DFT results

BrClSr (space group R-3m, #166) | optB88-vdW | conventional cell volume (hexagonal axes): 560.1 Å³ | number of formula units Z: 6 | volume per atom: 31.12 Å³
BiTi$_7$ (space group I4/mmm, #139) | PET-MAD-S 1.6 (machine-learned potential) | cell volume (16 atoms): 291.6 Å³
GaN (gallium nitride) | PBE+D3(BJ)-ATM | unit-cell volume: 46.21 Å³ | number of formula units Z: 2
Cl$_9$Cs$_3$Ru$_2$ (space group R3m, #160) | r2SCAN+U | cell volume V (hexagonal axes, Z = 3): 1214 Å³
Ca$_{16}$Cu$_{31}$LaO$_{64}$ (space group P-1, #2) | r2SCAN+U | unit cell volume: 1245 Å³ | number of formula units Z: 1
Sr2NF (space group R-3m) | optB88-vdW | unit cell volume (hexagonal axes): 226.8 Å³ | number of atoms in the cell: 12 | volume per atom: 18.90 Å³
Cu$_4$P$_2$Sr (space group R-3m, #166) | rVV10 | volume of the conventional unit cell (hexagonal axes, 21 atoms): 341.3 Å³
InGaTe5 (space group Cmc21) | rVV10 | cell volume V: 977.6 Å³ | number of formula units Z: 4
HfCl$_4$ (hafnium tetrachloride) (space group P2/c, #13) | r2SCAN | unit cell volume: 291.5 Å³ | number of formula units Z: 2 | volume per atom: 29.15 Å³
BOF (boron oxyfluoride) (space group I4$_1$, #80) | r2SCAN0 | cell volume: 350.4 Å³ | number of atoms in the cell: 24
MgO$_4$SnZn (space group Imma, #74) | rigid-ion Morse (force field) | unit cell volume: 319.7 Å³ | number of atoms in the cell: 28
C$_{32}$H$_{26}$CuN$_8$O$_{10}$ (space group P-1, #2) | r2SCAN+rVV10 | volume of the conventional unit cell (77 atoms): 755.4 Å³
Hg$_2$Te$_3$Zn (space group Cc, #9) | HSE06 | conventional cell volume (Z = 4): 793.2 Å³ | volume per atom: 33.05 Å³
auricupride (AuCu$_3$) | PBEsol | conventional cell volume (Z = 1): 50.98 Å³ | volume per atom: 12.75 Å³
WC-type molybdenum phosphide | PBE | volume of the unit cell: 29.09 Å³ | number of atoms in the cell: 2
Ge$_2$Hg$_3$MgSe$_8$ (space group C2, #5) | PBEsol+D3(BJ) | unit-cell volume: 699.3 Å³ | number of atoms in the cell: 28
BrCoI$_3$Zn (space group P1, #1) | r2SCAN+D3(BJ) | unit-cell volume (6 atoms): 218.3 Å³ | volume per atom: 36.38 Å³
ClFILu (space group R3m, #160) | HSE06+D3(BJ) | conventional cell volume (hexagonal axes, 12 atoms): 275.4 Å³ | volume per atom: 22.95 Å³
Au3TeI (space group R3m) | r2SCAN+D4 | volume of the unit cell (hexagonal axes): 479.2 Å³ | number of formula units Z: 3
SnZr$_3$ (space group P6$_3$/mmc, #194) | HSE06 | conventional cell volume (8 atoms): 177.4 Å³ | volume per atom: 22.17 Å³
In7Te (space group Fm-3m) | vdW-DF3-opt1 | unit cell volume: 872.2 Å³ | number of formula units Z: 4
Nb2Fe9Ni3P7 (space group P-6) | r2SCAN | cell volume (21 atoms): 241.5 Å³
HfO$_8$Ti$_2$Zr (space group C222, #21) | LDA | unit cell volume: 298.0 Å³ | number of formula units Z: 2
Al$_3$PtTa$_2$ (space group P6$_3$/mmc, #194) | r2SCAN | volume of the unit cell (Z = 2): 184.7 Å³
GaB4P4Sb (space group Imm2) | vdW-DF3-opt2 | unit cell volume (Z = 2): 289.1 Å³
Pd$_2$Se$_3$Te (space group P2$_1$, #4) | SevenNet-l3i5 (machine-learned potential) | cell volume V: 299.7 Å³ | number of formula units Z: 2
AlNi$_4$Sc$_2$Si$_3$ (space group P-4m2, #115) | BEEF-vdW | conventional cell volume: 142.7 Å³ | number of formula units Z: 1 | volume per atom: 14.27 Å³
Hf$_4$KNORbSb$_4$ (space group P4/mmm, #123) | r2SCAN | cell volume (12 atoms): 316.3 Å³
SbAs (antimony arsenide) (space group R3m, #160) | MACE-MPA-0 (machine-learned potential) (remark: doubtful: it relaxed to a cell whose proportions differ from the given one's by over 8%) | cell volume (hexagonal axes, Z = 3): 163.6 Å³ | volume per atom: 27.26 Å³
C40 niobium disilicide | r2SCAN | volume of the unit cell: 131.0 Å³ | number of atoms in the cell: 9
TlFeO2 (space group R32) | HSE06 | unit cell volume (hexagonal axes): 391.4 Å³ | number of atoms in the cell: 24 | volume per atom: 16.31 Å³
Rh3Mg2In (space group P4/mmm) | HSE06 | unit cell volume: 91.45 Å³ | number of atoms in the cell: 6